First-principles data

PtSbTe [#198] / optB86b-vdW / unit-cell volume (12 atoms): 288.2 Å³